DFT results

r²SCAN with HSE06 band edges gives a C-for-N substitution (CN) in Ca$_3$N$_2$ (space group R$\bar{3}$c, #167) (Δμ at the growth limit of lowest defect ΔH$_f$) a defect formation energy at mid-gap of 3.05 eV. r²SCAN with HSE06 band edges predicts that a Ce-for-Li substitution (CeLi) in Rb$_2$Li$_2$SiO$_4$ (space group P$\bar{1}$, #2) (2i site at (0.2, 0.59, 0.42), under the growth conditions most favorable for the defect) has a defect formation energy at mid-gap of 2.16 eV.